r²SCAN+U run on VO2F in Cmc21 finished: ε_∞ = 4.19, lowest optical phonon frequency = 35 cm⁻¹, highest zone-centre vibrational frequency including the LO shift = 1115 cm⁻¹, maximum refractive index n over all polarization directions = 2.52, largest principal component of the Born dynamical charge on vanadium = 8.77 e
DFT-r2SCAN run on MgCr6Sn in Cmcm finished: maximum local moment m_max = 2.91 μB, saturation magnetisation μ_0M_s = 0.00 T